Sc3AuAl3Si2 (P-62m) was studied in r2SCAN, where its position of the reflectivity dip equals 390 nm and its reflectivity at the dip equals 45 %. Within r2SCAN, Ba2Pd3CuGa4 (P-4m2) is found to have a position of the reflectivity dip of 630 nm and a reflectivity at the dip of 67 %. Within r2SCAN, Mg3RhSn2 (Immm) is found to have a position of the reflectivity dip of 410 nm and a reflectivity at the dip of 43 %. Within r2SCAN, IrCuIn4 (I4/mcm) is found to have a position of the reflectivity dip of 490 nm and a reflectivity at the dip of 45 %. Within r2SCAN, La5Al5Sn (P-6m2) is found to have a position of the reflectivity dip of 490 nm and a reflectivity at the dip of 54 %. Mg3IrIn3 (P6_3/mmc) was studied in r2SCAN, where its position of the reflectivity dip equals 520 nm and its reflectivity at the dip equals 62 %. Sc2AgAl3 (P-6m2) was studied in r2SCAN, where its position of the reflectivity dip equals 440 nm and its reflectivity at the dip equals 38 %. Ta5Nb (Cmmm) was studied in r2SCAN, where its position of the reflectivity dip equals 560 nm and its reflectivity at the dip equals 37 %.